r²SCAN+U gives TlPuCl5 [C2/c, No. 15] a mean Bader charge (Tl) of 0.82 e, a mean Bader charge (Pu) of 2.29 e and a mean Bader charge (Cl) of -0.62 e.

hybrid DFT (HSE06) gives the (Ga_Si–Sn_Ge) defect complex in zinc-blende Si0.5Ge0.5 (compositionally ordered alloy) (remark: Sn_Ge(0) can rearrange into a lower defect) a binding energy (positive if they attract) (Ga_Si(-1) + Sn_Ge(0) → Ga_Si–Sn_Ge(-1)) of -0.09 eV.

DFT (r2SCAN) predicts that BaRhAl4 [Pmma, No. 51] has an absorption of a small sphere in water (400 to 700 nm) of 15 μm²/μm³ and an absorption of a small sphere in water (700 to 1350 nm) of 5.9 μm²/μm³.

DFT (r2SCAN) gives ScPt2Si3 [C2/m, No. 12] a permittivity at 633 nm (ε1) of 6.1 and a permittivity at 633 nm (ε2) of 20.

HSE06 + SOC predicts that electrons in RbCuC2 [P42/mmc] has a highest power factor over relaxation time (with a coefficient of at least 100 microvolt per K, 300 K) of 3.1 ×10¹⁰ W/(m K² s).

r²SCAN shifted to the HSE06 gap + SOC gives BiIn2Se4I [Pnma, No. 62] a refractive index at long wavelengths of 2.97, an electronic permittivity of 8.84, a refractive index at 589 nm of 3.58, a birefringence at long wavelengths of 0.202, a birefringence at 589 nm of 0.540 and an onset of direct absorption at 1 per μm of 1.82 eV.

MACE-MPA-0 (machine-learned potential) gives LiZn2GaAl [F222] a highest zone-centre vibration of the computed cell of 248.0 cm⁻¹.

DFT (LDA) predicts that a F_O center in Cs3PtO4 [I4/mmm, No. 139] (1 in every 16 substituted) (remark: doubtful: it includes the strain energy of another functional's geometry) has a substitution energy of -2.28 eV.

MACE-MPA-0 (machine-learned potential) gives LiZrNiIn [P4/nmm, No. 129] (remark: without LO-TO splitting) a highest zone-center phonon of 363 cm⁻¹.

DFT (r2SCAN) predicts that ordered W0.5Mo0.5Ni [P4/mmm, No. 123] has a density of states within about 0.2 eV of the Fermi level of 0.953 states/eV per atom, a shear modulus (Hill average) of 102.7 GPa, a Young's modulus (Hill average) of 272.9 GPa, an elastic constant C11 of 485.9 GPa, an elastic constant C12 of 127.3 GPa and an elastic constant C13 of 204.8 GPa.

DFT (r2SCAN) gives Ta2Co2Au [P4/mbm, No. 127] (remark: The state that began with all its spins parallel has moments of quite other sizes, and lies 22 meV per spin above this order in r2SCAN, which is far less than in the model. So its spins don't follow the model, and none of these values can be relied on) a mean field temperature of 362 K.

r²SCAN+rVV10 with HSE06 band edges predicts that the monoclinic CuAl(001)/rhombohedral CuGaO2(01-12) interface (remark: this method failed a lab check: a barrier's change between two metals on one substrate) has an electron barrier of 0.58 eV and a hole barrier of 1.86 eV.

DFT (r2SCAN) gives LaAu(CO3)2 [C2/c, No. 15] a mean Bader charge (La) of 2.35 e, a mean Bader charge (Au) of 0.52 e, a mean Bader charge (C) of 2.39 e and a mean Bader charge (O) of -1.27 e.

DFT (r2SCAN) predicts that NiCo2PdTe6 [R3] has a Curie temperature of 258 K, a mean field temperature of 348 K, a Curie Weiss temperature of 348 K and a magnon bandwidth of 390 meV.

r²SCAN+rVV10 with HSE06 band edges predicts that a H_i center in GaS [R-3m, No. 166] (at the defect's most favorable μ limit) has a formation energy with Fermi level in mid gap of 1.84 eV.

r²SCAN with hybrid band edges predicts that the Si–Hf0.6Mg0.4O1.6 interface (remark: a learned potential made the glass; this method failed its lab check) has an electron barrier of 1.627 eV and a hole barrier of 3.495 eV.

DFT (r2SCAN) gives Sr2ScPd4Sn3 [P-4m2, No. 115] a bulk modulus of 81 GPa.

DFT (r2SCAN) predicts that Zr2RuPtBi2 [I-42d, No. 122] (600 K) has a frequency below which heat is carried (50%) of 47 cm-1 and a frequency below which heat is carried (90%) of 91 cm-1.

r²SCAN+rVV10 gives P43212 Y2Ge2O7(100) on I41/amd HfSiO4(100) a work of separation of 1.40 J/m², a shortest distance across of 2.00 Å and an interface dipole of -0.302 eV.

B3LYP gives wolframite-type ZnWO4 a magnetic moment of 0.00 μB per atom.

DFT (r2SCAN) predicts that CaRh2Si [P63/mmc] has an absorption of a small sphere in water (400 to 700 nm) of 20 μm²/μm³ and an absorption of a small sphere in water (700 to 1350 nm) of 4.1 μm²/μm³.

r²SCAN+rVV10 gives MoSe3 [Cmcm] a formation energy of -0.08 eV per atom.

r²SCAN+rVV10 gives C11H11NO4S [P-1, No. 2] an electron effective mass of 6.50 electron masses.

r²SCAN+U gives K2UCl5 [Pnma] a nearest neighbours (U–Cl) of 2.81 Å and a nearest neighbours (K–Cl) of 3.17 Å.